{"compound": "Ba5Pd2", "space_group": "C2/c", "method": "r2SCAN meta-GGA", "remark": "elastically unstable", "elastic constant (C11) [GPa]": 19.4, "elastic constant (C12) [GPa]": 8.6, "elastic constant (C13) [GPa]": 9.4, "elastic constant (C22) [GPa]": 29.2, "elastic constant (C23) [GPa]": 11.0, "elastic constant (C33) [GPa]": 34.9}
{"compound": "Bi2OF4", "space_group": "C2/c", "method": "r2SCAN meta-GGA", "elastic constant (C44) [GPa]": 34.3, "elastic constant (C55) [GPa]": 35.5, "elastic constant (C66) [GPa]": 23.0, "elastic constant (C15) [GPa]": 4.2, "elastic constant (C25) [GPa]": -8.0, "elastic constant (C35) [GPa]": 6.4}
{"compound": "SrLaN4", "space_group": "C2", "method": "r2SCAN meta-GGA", "elastic constant (C46) [GPa]": 23.5}
{"compound": "CdSn2F6·6H2O", "space_group": "P-1", "method": "r²SCAN+rVV10", "elastic constant (C45) [GPa]": 0.4, "elastic constant (C46) [GPa]": 1.5, "elastic constant (C56) [GPa]": 2.3}
{"compound": "wolframite InTaO4", "method": "r2SCAN meta-GGA", "elastic constant (C44) [GPa]": 79.5, "elastic constant (C55) [GPa]": 97.5, "elastic constant (C66) [GPa]": 75.1, "elastic constant (C15) [GPa]": 3.6, "elastic constant (C25) [GPa]": -7.5, "elastic constant (C35) [GPa]": 20.3}
{"compound": "C17H13FO2", "space_group": "P-1", "method": "r²SCAN+rVV10", "elastic constant (C24) [GPa]": 6.4, "elastic constant (C25) [GPa]": 3.5, "elastic constant (C26) [GPa]": 5.0, "elastic constant (C34) [GPa]": 3.1, "elastic constant (C35) [GPa]": 1.0, "elastic constant (C36) [GPa]": -0.6}
{"compound": "FeRh2Ir2", "space_group": "Immm", "method": "r2SCAN meta-GGA", "elastic constant (C44) [GPa]": 176, "elastic constant (C55) [GPa]": 117, "elastic constant (C66) [GPa]": 198}
{"compound": "BaZr3O4F6", "space_group": "Fm-3m", "method": "r2SCAN meta-GGA", "elastic constant (C11) [GPa]": 249, "elastic constant (C12) [GPa]": 126, "elastic constant (C44) [GPa]": 78.6}
{"compound": "Tl2TeS3", "space_group": "Pnma", "method": "r²SCAN+rVV10", "elastic constant (C11) [GPa]": 27.5, "elastic constant (C12) [GPa]": 20.6, "elastic constant (C13) [GPa]": 10.0, "elastic constant (C22) [GPa]": 47.0, "elastic constant (C23) [GPa]": 20.4, "elastic constant (C33) [GPa]": 50.0}
{"compound": "BiCdSe2I", "space_group": "C2/m", "method": "r²SCAN+rVV10", "elastic constant (C11) [GPa]": 53.5, "elastic constant (C12) [GPa]": 27.3, "elastic constant (C13) [GPa]": 24.6, "elastic constant (C22) [GPa]": 75.7, "elastic constant (C23) [GPa]": 27.1, "elastic constant (C33) [GPa]": 51.9}
{"compound": "Ba2OTe", "space_group": "P4/nmm", "method": "r²SCAN+rVV10", "elastic constant (C11) [GPa]": 66.1, "elastic constant (C12) [GPa]": 47.9, "elastic constant (C13) [GPa]": 15.1, "elastic constant (C33) [GPa]": 79.4, "elastic constant (C44) [GPa]": 11.4, "elastic constant (C66) [GPa]": 39.4}
{"compound": "Sr3Ag2Sn", "space_group": "Cmmm", "method": "r2SCAN meta-GGA", "elastic constant (C11) [GPa]": 64.0, "elastic constant (C12) [GPa]": 13.6, "elastic constant (C13) [GPa]": 22.9, "elastic constant (C22) [GPa]": 59.4, "elastic constant (C23) [GPa]": 22.3, "elastic constant (C33) [GPa]": 52.9}
{"compound": "μ-Mo6Co7", "method": "r2SCAN meta-GGA", "elastic constant (C11) [GPa]": 347, "elastic constant (C12) [GPa]": 215, "elastic constant (C13) [GPa]": 150, "elastic constant (C33) [GPa]": 399, "elastic constant (C44) [GPa]": 84.4, "elastic constant (C14) [GPa]": 0.5}
{"compound": "Ba4As2O", "space_group": "I4mm", "method": "r²SCAN+rVV10", "elastic constant (C11) [GPa]": 75.3, "elastic constant (C12) [GPa]": 24.6, "elastic constant (C13) [GPa]": 27.6, "elastic constant (C33) [GPa]": 68.2, "elastic constant (C44) [GPa]": 17.1, "elastic constant (C66) [GPa]": 23.5}
{"compound": "wurtzite AlAs", "space_group": "P63mc", "method": "r2SCAN meta-GGA", "elastic constant (C11) [GPa]": 141, "elastic constant (C12) [GPa]": 51.0, "elastic constant (C13) [GPa]": 34.9, "elastic constant (C33) [GPa]": 161, "elastic constant (C44) [GPa]": 35.7}
{"compound": "Sc2Fe", "space_group": "I4/mmm", "method": "r2SCAN meta-GGA", "elastic constant (C11) [GPa]": 186, "elastic constant (C13) [GPa]": 45.0, "elastic constant (C33) [GPa]": 84.7, "elastic constant (C44) [GPa]": 39.5, "elastic constant (C66) [GPa]": 37.9}
{"compound": "ScZr2NiCu2In3", "space_group": "Amm2", "method": "r2SCAN meta-GGA", "elastic constant (C11) [GPa]": 130, "elastic constant (C12) [GPa]": 103, "elastic constant (C13) [GPa]": 102, "elastic constant (C22) [GPa]": 201, "elastic constant (C23) [GPa]": 58.0, "elastic constant (C33) [GPa]": 194}
{"compound": "NbO2", "space_group": "P21/c", "method": "r2SCAN meta-GGA", "elastic constant (C11) [GPa]": 355, "elastic constant (C12) [GPa]": 195, "elastic constant (C13) [GPa]": 170, "elastic constant (C22) [GPa]": 308, "elastic constant (C23) [GPa]": 166, "elastic constant (C33) [GPa]": 351}
{"compound": "Y2CuTe4", "space_group": "Fd-3m", "method": "r²SCAN+rVV10", "elastic constant (C11) [GPa]": 68.7, "elastic constant (C12) [GPa]": 42.0, "elastic constant (C44) [GPa]": 15.6}
{"compound": "SrMgN", "space_group": "Cmcm", "method": "r²SCAN+rVV10", "remark": "elastically unstable", "elastic constant (C11) [GPa]": 126, "elastic constant (C12) [GPa]": 7.9, "elastic constant (C13) [GPa]": 21.7, "elastic constant (C22) [GPa]": 64.7, "elastic constant (C23) [GPa]": 17.2, "elastic constant (C33) [GPa]": 101}
{"compound": "Mn6AlSi", "space_group": "P4/mmm", "method": "r2SCAN meta-GGA", "elastic constant (C11) [GPa]": 163, "elastic constant (C12) [GPa]": 77.9, "elastic constant (C13) [GPa]": 68.8, "elastic constant (C33) [GPa]": 200, "elastic constant (C44) [GPa]": 111, "elastic constant (C66) [GPa]": 104}
{"compound": "Sr3Zn2Si4", "space_group": "C2/m", "method": "r2SCAN meta-GGA", "elastic constant (C46) [GPa]": -10.7}
{"compound": "SrLa2Se4", "space_group": "Fd-3m", "method": "r²SCAN+rVV10", "elastic constant (C11) [GPa]": 48.7, "elastic constant (C12) [GPa]": 43.1, "elastic constant (C44) [GPa]": 14.8}
{"compound": "C11H21O2P", "space_group": "P-1", "method": "r²SCAN+rVV10", "elastic constant (C44) [GPa]": 6.0, "elastic constant (C55) [GPa]": 4.3, "elastic constant (C66) [GPa]": 5.2, "elastic constant (C14) [GPa]": -2.0, "elastic constant (C15) [GPa]": -0.1, "elastic constant (C16) [GPa]": 1.0}
{"compound": "ordered Ga0.5Al0.5Sb", "space_group": "R3m", "method": "r²SCAN+rVV10", "elastic constant (C11) [GPa]": 107, "elastic constant (C12) [GPa]": 34.5, "elastic constant (C13) [GPa]": 28.3, "elastic constant (C33) [GPa]": 113, "elastic constant (C44) [GPa]": 29.6, "elastic constant (C14) [GPa]": -8.9}
{"compound": "Ca3La2Si4", "space_group": "P21/c", "method": "r2SCAN meta-GGA", "elastic constant (C11) [GPa]": 101, "elastic constant (C12) [GPa]": 37.8, "elastic constant (C13) [GPa]": 34.8, "elastic constant (C22) [GPa]": 101, "elastic constant (C23) [GPa]": 32.9, "elastic constant (C33) [GPa]": 80.8}
{"compound": "La3YS6", "space_group": "R-3", "method": "r²SCAN+rVV10", "elastic constant (C15) [GPa]": 3.3}
{"compound": "Zr5Sb3", "space_group": "Pnma", "method": "r2SCAN meta-GGA", "elastic constant (C44) [GPa]": 35.1, "elastic constant (C55) [GPa]": 55.9, "elastic constant (C66) [GPa]": 54.9}
{"compound": "Sr4CaYCu4Co2O14", "space_group": "C2/m", "method": "r²SCAN+U", "elastic constant (C46) [GPa]": 0.0}
{"compound": "YNb2Mn9", "space_group": "C2/m", "method": "r2SCAN meta-GGA", "elastic constant (C46) [GPa]": 1.7}
{"compound": "HfV2O6", "space_group": "Cm", "method": "r²SCAN+U", "elastic constant (C11) [GPa]": 316, "elastic constant (C12) [GPa]": 97.5, "elastic constant (C13) [GPa]": 132, "elastic constant (C22) [GPa]": 313, "elastic constant (C23) [GPa]": 111, "elastic constant (C33) [GPa]": 265}
{"compound": "K2LaAcTe4", "space_group": "P2/m", "method": "r²SCAN+rVV10", "elastic constant (C44) [GPa]": 19.4, "elastic constant (C55) [GPa]": 19.2, "elastic constant (C66) [GPa]": 19.9, "elastic constant (C15) [GPa]": -8.0, "elastic constant (C25) [GPa]": 8.0, "elastic constant (C35) [GPa]": 0.0}